1. Na2ZrSeO6 (space group R-3): r²SCAN volume of the unit cell (hexagonal axes) 331.1 Å³, number of formula units Z 3